First-principles data

crystal  space group  functional  result
ordered Mg₀.₅Cd₀.₅S  P3m1, No. 156  DFT-PBEsol  shear modulus (Hill average) 17.15 GPa; Young's modulus (Hill average) 46.94 GPa; elastic constant C11 84.45 GPa; elastic constant C12 51.17 GPa; elastic constant C13 43.93 GPa
LiTlSe₂  I-42d, No. 122  DFT-PBE  net magnetic moment 0.00 μB per atom
Hf₃S₅Se  Cm, No. 8  PET-OMat-S+D3(BJ) (machine-learned potential)  formation energy -1.64 eV per atom
Al₃PSb₂  I-4m2, No. 119  HSE06@PBE  calculated smallest direct gap 1.464 eV